Calculated properties

At the HSE06 hybrid DFT level, half-Heusler TiIrAs (F-43m) shows a calculated least direct gap of 1.55 eV.
According to HSE06 hybrid DFT, trigonal BaBeTiO4 (P3) has a calculated least direct gap of 5.70 eV.